Computed values

Y2ScIr2 (C2/m)
functional: r²SCAN
energy above the ground-state hull: 57 meV/atom
cohesion energy: 6.16 eV atom⁻¹
DOS(EF): 0.49 per eV per atom
γ_bare: 5.80 mJ/(mol K²)
theoretical density: 9.22 g/cm3
E_form (SOC): -0.841 eV atom⁻¹

ZnGa4Al4 (I4/mmm)
functional: r²SCAN
energy above the ground-state hull: 96 meV/atom
cohesion energy: 2.93 eV atom⁻¹
DOS(EF): 0.37 per eV per atom
γ_bare: 7.83 mJ/(mol K²)
theoretical density: 5.07 g/cm3

Mg3Bi (P63/mmc)
functional: r²SCAN
energy above the ground-state hull: 122 meV/atom
cohesion energy: 1.93 eV atom⁻¹
DOS(EF): 0.40 per eV per atom
γ_bare: 3.72 mJ/(mol K²)
theoretical density: 4.86 g/cm3
E_form (SOC): -0.056 eV atom⁻¹

LaZn3Ti4O12 (Im-3)
functional: r²SCAN+U
energy above the ground-state hull: 60 meV/atom
DOS(EF): 0.14 per eV per atom
γ_bare: 6.6 mJ/(mol K²)
theoretical density: 5.63 g/cm3

CrRu6Ga5 (Cmmm)
functional: r²SCAN
energy above the ground-state hull: 0.0 meV/atom
cohesion energy: 4.92 eV atom⁻¹
DOS(EF): 0.76 per eV per atom
γ_bare: 21.6 mJ/(mol K²)
theoretical density: 10.35 g/cm3

V2RhC (P63/mmc)
functional: r²SCAN
energy above the ground-state hull: 14 meV/atom
cohesion energy: 6.15 eV atom⁻¹
DOS(EF): 0.77 per eV per atom
γ_bare: 7.24 mJ/(mol K²)
theoretical density: 7.92 g/cm3

Ti8IrSi2 (C2/m)
functional: r²SCAN
energy above the ground-state hull: 102 meV/atom
cohesion energy: 5.41 eV atom⁻¹
DOS(EF): 0.95 per eV per atom
γ_bare: 24.8 mJ/(mol K²)
theoretical density: 5.97 g/cm3
E_form (SOC): -0.513 eV atom⁻¹

ScMgHf2 (P4mm)
functional: r²SCAN
energy above the ground-state hull: 44 meV/atom
cohesion energy: 4.59 eV atom⁻¹
DOS(EF): 0.72 per eV per atom
γ_bare: 6.76 mJ/(mol K²)
theoretical density: 7.73 g/cm3
E_form (SOC): 0.023 eV atom⁻¹

Ti5C4O (C2/m)
functional: r²SCAN
energy above the ground-state hull: 7 meV/atom
cohesion energy: 7.07 eV atom⁻¹
DOS(EF): 0.30 per eV per atom
γ_bare: 7.1 mJ/(mol K²)
theoretical density: 5.01 g/cm3

LaNiAuSn2 (P4/nmm)
functional: r²SCAN
energy above the ground-state hull: 0.0 meV/atom
cohesion energy: 4.38 eV atom⁻¹
DOS(EF): 0.38 per eV per atom
γ_bare: 4.50 mJ/(mol K²)
theoretical density: 9.55 g/cm3
E_form (SOC): -0.675 eV atom⁻¹

HfTiSbP (P-3m1)
functional: r²SCAN
energy above the ground-state hull: 8 meV/atom
cohesion energy: 5.30 eV atom⁻¹
DOS(EF): 0.29 per eV per atom
γ_bare: 2.72 mJ/(mol K²)
theoretical density: 8.16 g/cm3
E_form (SOC): -1.053 eV atom⁻¹

NdRh3B (Pm-3m)
functional: r²SCAN
energy above the ground-state hull: 0.0 meV/atom
DOS(EF): 0.55 per eV per atom
γ_bare: 6.45 mJ/(mol K²)
theoretical density: 10.18 g/cm3
net magnetisation without the 4f contribution: 0.62 μB per formula unit

MgHf4Zr5 (P4/mmm)
functional: r²SCAN
energy above the ground-state hull: 73 meV/atom
cohesion energy: 5.51 eV atom⁻¹
DOS(EF): 1.16 per eV per atom
γ_bare: 27.4 mJ/(mol K²)
theoretical density: 8.64 g/cm3
E_form (SOC): 0.046 eV atom⁻¹

CaAg2Zn2 (I4/mmm)
functional: r²SCAN
energy above the ground-state hull: 58 meV/atom
cohesion energy: 2.34 eV atom⁻¹
DOS(EF): 0.43 per eV per atom
γ_bare: 5.10 mJ/(mol K²)
theoretical density: 6.36 g/cm3

CaPt2Si3 (C2/m)
functional: r²SCAN
energy above the ground-state hull: 100 meV/atom
cohesion energy: 5.32 eV atom⁻¹
DOS(EF): 0.21 per eV per atom
γ_bare: 3.00 mJ/(mol K²)
theoretical density: 8.48 g/cm3
E_form (SOC): -0.738 eV atom⁻¹

Ti5In3 (Cmmm)
functional: r²SCAN
energy above the ground-state hull: 26 meV/atom
cohesion energy: 4.04 eV atom⁻¹
DOS(EF): 0.56 per eV per atom
γ_bare: 10.64 mJ/(mol K²)
theoretical density: 6.40 g/cm3

Mg2Pd5ZnB2 (P4/mbm)
functional: r²SCAN
energy above the ground-state hull: 78 meV/atom
cohesion energy: 4.24 eV atom⁻¹
DOS(EF): 0.42 per eV per atom
γ_bare: 10.0 mJ/(mol K²)
theoretical density: 8.27 g/cm3

Ca8Zn2Al (Immm)
functional: r²SCAN
energy above the ground-state hull: 91 meV/atom
cohesion energy: 2.17 eV atom⁻¹
DOS(EF): 0.69 per eV per atom
γ_bare: 18.0 mJ/(mol K²)
theoretical density: 2.29 g/cm3

AgAu4In (C2/m)
functional: r²SCAN
energy above the ground-state hull: 16 meV/atom
cohesion energy: 3.28 eV atom⁻¹
DOS(EF): 0.29 per eV per atom
γ_bare: 4.08 mJ/(mol K²)
theoretical density: 15.48 g/cm3
E_form (SOC): -0.114 eV atom⁻¹

SrPd2Zn5 (Immm)
functional: r²SCAN
energy above the ground-state hull: 84 meV/atom
cohesion energy: 2.55 eV atom⁻¹
DOS(EF): 0.42 per eV per atom
γ_bare: 7.92 mJ/(mol K²)
theoretical density: 7.09 g/cm3

NiAu2Zn4 (I4/mmm)
functional: r²SCAN
energy above the ground-state hull: 60 meV/atom
cohesion energy: 2.65 eV atom⁻¹
DOS(EF): 0.36 per eV per atom
γ_bare: 6.02 mJ/(mol K²)
theoretical density: 11.11 g/cm3
E_form (SOC): -0.174 eV atom⁻¹

SrPtSb (P63/mmc)
functional: r²SCAN+rVV10
energy above the ground-state hull: 17 meV/atom
cohesion energy: 4.67 eV atom⁻¹
DOS(EF): 0.80 per eV per atom
γ_bare: 5.67 mJ/(mol K²)
theoretical density: 8.37 g/cm3
E_form (SOC): -1.021 eV atom⁻¹

SrPtCu2 (Pmmn)
functional: r²SCAN
energy above the ground-state hull: 59 meV/atom
cohesion energy: 4.21 eV atom⁻¹
DOS(EF): 0.32 per eV per atom
γ_bare: 3.00 mJ/(mol K²)
theoretical density: 8.50 g/cm3
E_form (SOC): -0.376 eV atom⁻¹

Ca2ZnSn (P21/m)
functional: r²SCAN
energy above the ground-state hull: 47 meV/atom
cohesion energy: 2.80 eV atom⁻¹
DOS(EF): 0.06 per eV per atom
γ_bare: 0.52 mJ/(mol K²)
theoretical density: 3.95 g/cm3
E_form (SOC): -0.572 eV atom⁻¹